- rhombohedral Ti₂SnC in R3̄m, no. 166: r2SCAN average volume per atom 15.1 A^3/atom
- tetragonal Ba₂IrH₅ in I4mm, no. 107: r²SCAN shifted to the HSE06 gap calculated absorption threshold measured from the band-gap energy 0.01 eV, photon energy hν at the 10 per micron onset of direct absorption 1.05 eV, η_max of an ideal 0.5 μm thick solar cell (direct transitions only) 25.4 %
- CaLaNiFeO6 in Pc, at 300 K: r²SCAN+U κ_L along a 3.7 W/m·K, κ_lat (b axis) 3.2 W/m·K, κ_ph ∥ c 3.5 W/m·K
- tetragonal Ru₄Mo₃ in I4/mmm, no. 139: PBEsol D(E) averaged from about 0.2 eV below to about 0.2 eV above E_F 1.321 states/eV per atom
- cubic CaSe(100) on a hexagonal AlN(101̄0) substrate: r²SCAN+rVV10 with HSE06 band edges VBO (CaSe − AlN) 0.915 eV, CBO (CaSe − AlN) -1.88 eV
- rhombohedral RbZnCdBO₃Cl₂ in R3, no. 146: r2SCAN average volume per atom 23.5 A^3/atom
- orthorhombic CoNi₂Zn in Pmmm, no. 47: r2SCAN magnetic polarization J 0.73 T, degree of spin polarisation at the Fermi energy -63 %
- beta-PtO₂, -1.5% [001] uniaxial strain: PET-OMAD-S+D3(BJ) (machine-learned potential) frequency of the lowest Γ-point optical mode (negative values denote imaginary frequencies) 180.3 cm-1
- hexagonal Sc₃Ni₂CuAl₃ in P6̄2m, no. 189: r2SCAN incompressibility 114 GPa
- triclinic K₂Zn(NH₂)₄ in P1̄, no. 2: HSE06 high-frequency dielectric constant ε_∞ 2.53, refractive index 1.59, birefringence Δn 0.071, reflectance R (hν < E_g) 0.052, α_e 13.6 Å³ per formula unit
- tetragonal VRu₂Pd in P4/mmm, no. 123: r2SCAN L* value 88, a* -1, CIELAB b* (+ yellow, − blue) 0.00, CIELAB chroma 1
- C6H4BrCu2N5 in Cc, electrons: HSE06 + SOC (remark: The electrons are so heavy that they may hop rather than move in bands, which the calculation assumes) highest power factor normalised by the relaxation time at 300 K 6.3 ×10¹⁰ W/(m K² s), highest power factor normalised by the relaxation time at 600 K 8.6 ×10¹⁰ W/(m K² s), highest power factor normalised by the relaxation time at 900 K 7.5 ×10¹⁰ W/(m K² s)
- trigonal Cd₄HgZnSe₆ in P3m1, no. 156: r2SCAN reciprocal of the direction-averaged inverse hole effective mass 0.223 mₑ
- rhombohedral La₂MgMnO₆ in R3̄, no. 148: HSE06 calculated lowest direct bandgap 4.18 eV
- orthorhombic Rb₃AuPb₄ in Pmmn, no. 59: r²SCAN shifted to the HSE06 gap + SOC long-wavelength index of refraction 3.63, high-frequency dielectric constant ε_∞ 13.2, refractive index at 589 nm 3.47, optical anisotropy Δn in the long-wavelength limit 1.245, optical anisotropy Δn (589 nm) 0.841, photon energy hν at the 1 per micron onset of direct absorption 0.81 eV
- silicon aluminum calcium oxide glass (Al/(Si+Al+Ca) = 0.33, Ca/(Si+Al+Ca) = 0.13): r²SCAN+rVV10 (remark: a learned potential made the glass; the cells have voids) specific mass 2.51 g/cm3
- orthorhombic Nb₃AuC in Cmcm, no. 63: r2SCAN calculated E_gap 0.00 eV
- tetragonal SrPt₂S₃ in P4₁2₁2, no. 92: r2SCAN average volume per atom 23.1 A^3/atom
- Ba2Pt in R-3m: RPA@r²SCAN (remark: doubtful: it includes the strain energy of another functional's geometry) heat of formation -0.63 eV atom⁻¹
- monoclinic Pd₅Al in C2/m, no. 12: PBEsol heat of formation -0.45 eV atom⁻¹
- cubic MgSe in Pm3̄n, no. 223: r²SCAN+rVV10 shifted to the HSE06 gap photon energy hν at the 10 per micron onset of direct absorption 4.96 eV, absorption coefficient at 589 nm from direct transitions 0.00 per μm, η_max of an ideal 0.5 μm thick solar cell (direct transitions only) 1.5 %
- D03 Fe₃Ga: r2SCAN frequency of the lowest Γ-point optical mode (negative values denote imaginary frequencies) 181.2 cm-1
- tetragonal Pu₂Pt₂Sn in P4/mbm, no. 127: r2SCAN V_zz at the Sn nucleus 6.82 ×10²¹ V/m², η_Q(Sn) 0.00
- wurtzite ZnO, v_O–Cl_O: HSE06 E_b ((Cl_O–v_O)³⁺ from Cl_O⁺ + v_O²⁺, positive means attraction) -0.78 eV, E_b ((Cl_O–v_O)⁺ from Cl_O⁺ + v_O⁰, positive means attraction) 0.10 eV
- hexagonal Al₂(SeO₃)₃ in P6₃/m, no. 176, temperature: 600 K: r2SCAN a-axis lattice thermal conductivity of a single 100 nm grain 1.3 W/m·K, phonon thermal conductivity in the b direction inside one 100 nm grain 1.3 W/m·K, κ_L ∥ c (within one 100 nm grain) 4.4 W/m·K
- orthorhombic CaBi₂Se₄ in Cmcm, no. 63: r²SCAN+rVV10 mean atoms-in-molecules (AIM) basin volume for Ca 14.9 Å^3, mean atoms-in-molecules (AIM) basin volume for Bi 23.3 Å^3, mean atoms-in-molecules (AIM) basin volume for Se 33.8 Å^3
- triclinic PtSi₃P₂ in P1, no. 1, C_P center, 1a site at x = 0.94, y = 0.56, z = 0.6, growth conditions giving the lowest defect formation energy: r²SCAN with HSE06 band edges formation energy in the 0 charge state with the Fermi level at the valence band maximum 2.26 eV, formation energy in the -1 charge state with the Fermi level at the valence band maximum 2.27 eV
- cubic Rb₂NaCoH₆ in Fm3̄m, no. 225: r2SCAN calculated E_gap 1.88 eV
- orthorhombic YPtAl₃ in Pnma, no. 62: r2SCAN average volume per atom 18.9 A^3/atom
- Cs3Ce3ThSe8 in R-3m: HSE06 calculated E_gap 2.94 eV
- cubic WMoCoAl in F4̄3m, no. 216: MACE-MPA-0 (machine-learned potential) frequency of the lowest Γ-point optical mode (negative values denote imaginary frequencies) 115.5 cm-1
- triclinic C₁₃H₂₀N₂O in P1̄, no. 2, F_O center, μ_i fixed by the host's decomposition phases: r²SCAN+rVV10 with HSE06 band edges formation energy in the +1 charge state with the Fermi level at the valence band maximum 1.21 eV, formation energy in the 0 charge state with the Fermi level at the valence band maximum 2.98 eV, formation energy in the -1 charge state with the Fermi level at the valence band maximum 6.42 eV